Crystal; Symmetry; Method; Result
Sc8CoCu2; C2/m; r2SCAN; "E_hull 2 meV/atom; cohesive energy 4.23 eV/atom; total DOS at the Fermi energy 0.53 per eV per atom; γ_bare 13.8 mJ/(mol K²); mass density 4.12 g cm⁻³"
MnNb2Se4; C2/m; r2SCAN; "E_hull 21 meV/atom; cohesive energy 4.74 eV/atom; total DOS at the Fermi energy 0.25 per eV per atom; γ_bare 4.13 mJ/(mol K²); mass density 6.46 g cm⁻³"
Ti2CoCu; P4/mmm; r2SCAN; "E_hull 56 meV/atom; cohesive energy 4.72 eV/atom; total DOS at the Fermi energy 0.50 per eV per atom; γ_bare 4.68 mJ/(mol K²); mass density 6.52 g cm⁻³"
Ca4Au3Bi; I4/mmm; r2SCAN; "E_hull 62 meV/atom; cohesive energy 3.46 eV/atom; total DOS at the Fermi energy 0.42 per eV per atom; γ_bare 7.84 mJ/(mol K²); mass density 7.89 g cm⁻³; ΔH_f (incl. SOC) -0.846 eV/atom"
Hf3GaCN; P-3m1; r2SCAN; "E_hull 66 meV/atom; cohesive energy 6.90 eV/atom; total DOS at the Fermi energy 0.30 per eV per atom; γ_bare 4.20 mJ/(mol K²); mass density 12.01 g cm⁻³; ΔH_f (incl. SOC) -1.181 eV/atom"
Ni13Al2; P-1; r2SCAN; "E_hull 47 meV/atom; cohesive energy 4.69 eV/atom; total DOS at the Fermi energy 0.99 per eV per atom; γ_bare 35.0 mJ/(mol K²); mass density 8.39 g cm⁻³"
YNiRhSn; F-43m; r2SCAN; "E_hull 131 meV/atom; cohesive energy 4.96 eV/atom; total DOS at the Fermi energy 0.51 per eV per atom; γ_bare 4.84 mJ/(mol K²); mass density 8.76 g cm⁻³; ΔH_f (incl. SOC) -0.589 eV/atom"
MoMn2SnN; P4/mmm; r2SCAN; "E_hull 68 meV/atom; cohesive energy 4.27 eV/atom; total DOS at the Fermi energy 0.54 per eV per atom; γ_bare 6.40 mJ/(mol K²); mass density 8.20 g cm⁻³; ΔH_f (incl. SOC) -0.237 eV/atom"